Computed values

Task: estimate the vdW-DF-cx result for trigonal Sb₂SrZn₂ (P3̄m1, No. 164).
Answer: conventional cell volume (5 atoms) 133.0 Å³ and volume per atom 26.60 Å³

Q: What does DFT-LDA give for rhombohedral Al₅Bi₄In₂P₃ (R3m, No. 160)?
A: The cell volume V (hexagonal axes, 42 atoms) is 1156 Å³ and the volume per atom is 27.51 Å³.

Q: What does r2SCAN meta-GGA give for orthorhombic InK₅O₄ (Pmmn, No. 59)?
A: The cell volume (Z = 2) is 420.8 Å³.

Task: estimate the r2SCANh result for hexagonal KNSn (P6₃mc, No. 186).
Answer: unit cell volume (6 atoms) 121.8 Å³

Q: What does r2SCAN+rVV10 give for orthorhombic Br₆CaNaSc (Fdd2, No. 43)?
A: The volume of the unit cell (Z = 8) is 2214 Å³.

Task: estimate the r2SCAN meta-GGA result for tetragonal CoFeNi₂ (P4/mmm, No. 123).
Answer: unit cell volume (4 atoms) 43.48 Å³

Task: estimate the r2SCAN meta-GGA result for rhombohedral Cu₄Mg₃Zr (R3̄m, No. 166).
Answer: volume of the unit cell (hexagonal axes, Z = 3) 378.0 Å³

Task: estimate the HISS result for rhombohedral BiTe₂Tl (R3m, No. 160).
Answer: volume of the unit cell (hexagonal axes) 427.3 Å³ and number of formula units Z 3